DFT results

Calculations on ZrTeSe4 (P2/m) with r²SCAN+rVV10 yield an isochoric heat capacity CV at T = 50 K of 60.6 J/(mol K), an isochoric heat capacity CV at T = 100 K of 111.0 J/(mol K), an isochoric heat capacity CV at T = 200 K of 138.0 J/(mol K), an isochoric heat capacity CV at T = 298 K of 144.0 J/(mol K), an isochoric heat capacity CV at T = 600 K of 148.2 J/(mol K) and an isochoric heat capacity CV at T = 1000 K of 149.4 J/(mol K).

Calculations on Al2La2Sc (P4/mbm) with r2SCAN yield an E above hull of 100 meV/atom, a cohesive energy of 4.11 eV atom⁻¹, a DOS at EF of 1.13 per eV per atom, a Sommerfeld parameter γ from the bare DOS at EF of 13.30 mJ/(mol K²) and a mass per unit volume of 4.36 g/cc.

With PBEsol+DMFT, we obtain for Co3Ge4La2Ru (P-4m2) an electronic specific-heat coefficient γ of 41.35 mJ/(mol K²).

With r2SCAN, we obtain for PdSn3Y2 (Cm) an E above hull of 85 meV/atom, a cohesive energy of 4.42 eV atom⁻¹, a DOS at EF of 0.59 per eV per atom, a Sommerfeld parameter γ from the bare DOS at EF of 8.28 mJ/(mol K²), a mass per unit volume of 7.32 g/cc and a formation energy E_f calculated with spin–orbit coupling (SOC) of -0.728 eV atom⁻¹.

Calculations on IrSiTa (F-43m) with LDA yield a lowest zone-center optical phonon frequency (negative if imaginary) of 204.8 1/cm, an isotropically averaged linear thermal expansion coefficient (TEC) at 300 K of 4.694 ×10⁻⁶ K⁻¹, a mean Gruneisen parameter ⟨γ⟩ (300 K) of 1.501, an isobaric heat capacity at 300 K of 68.40 J/(mol K), an entropy at 298.15 K of 84.45 J/(mol K) and a refractive index difference ne − no of 0.000.

With r2SCAN, we obtain for Ca2Ir4MnSi3 (P-4m2) an E above hull of 0.0 meV/atom, a cohesive energy of 5.89 eV atom⁻¹, a DOS at EF of 0.31 per eV per atom, a Sommerfeld parameter γ from the bare DOS at EF of 7.4 mJ/(mol K²), a mass per unit volume of 9.69 g/cc and a formation energy E_f calculated with spin–orbit coupling (SOC) of -0.878 eV atom⁻¹.

With r2SCAN, we obtain for In (I4/mmm) a 50 K vibrational entropy of 17.8 J/(mol K), a 100 K vibrational entropy of 32.7 J/(mol K), a 200 K vibrational entropy of 49.3 J/(mol K), a 298 K vibrational entropy of 59.2 J/(mol K), a 600 K vibrational entropy of 76.5 J/(mol K) and a 1000 K vibrational entropy of 89.3 J/(mol K). Measurements on it find a standard entropy of 57.8 J/(mol K) (298 K).

Calculations on La4N2STe2 (C2/m) with r²SCAN+rVV10 yield a 50 K vibrational entropy of 42.3 J/(mol K), a 100 K vibrational entropy of 118.8 J/(mol K), a 200 K vibrational entropy of 234.0 J/(mol K), a 298 K vibrational entropy of 312.3 J/(mol K), a 600 K vibrational entropy of 461.7 J/(mol K) and a 1000 K vibrational entropy of 574.2 J/(mol K).

With r2SCAN, we obtain for Sr2TaO4 (I4/mmm) an E above hull of 88 meV/atom, a cohesive energy of 6.34 eV atom⁻¹, a DOS at EF of 0.26 per eV per atom, a Sommerfeld parameter γ from the bare DOS at EF of 4.27 mJ/(mol K²), a mass per unit volume of 6.85 g/cc and a formation energy E_f calculated with spin–orbit coupling (SOC) of -3.063 eV atom⁻¹.

Calculations on rock-salt LaSe (Fm-3m) with PBEsol yield an isotropically averaged linear thermal expansion coefficient (TEC) at 300 K of 10.72 ×10⁻⁶ K⁻¹, a mean Gruneisen parameter ⟨γ⟩ (300 K) of 1.682, an isobaric heat capacity at 300 K of 49.86 J/(mol K) and an entropy at 298.15 K of 79.78 J/(mol K). Experimentally, LaSe (Fm-3m) has a heat capacity of 11.757 cal/(mol K) (298 K) and a standard entropy of 19.4 cal/(mol K) (298 K).

With r2SCAN, we obtain for Y2In5Ge (Pmmm) an E above hull of 29 meV/atom, a cohesive energy of 3.51 eV atom⁻¹, a DOS at EF of 0.37 per eV per atom, a Sommerfeld parameter γ from the bare DOS at EF of 6.88 mJ/(mol K²) and a mass per unit volume of 7.18 g/cc.

Calculations on Sc2Pd5Ga (Pbam) with r2SCAN yield an E above hull of 0.0 meV/atom, a cohesive energy of 4.81 eV atom⁻¹, a DOS at EF of 0.63 per eV per atom, a Sommerfeld parameter γ from the bare DOS at EF of 11.92 mJ/(mol K²) and a mass per unit volume of 9.12 g/cc.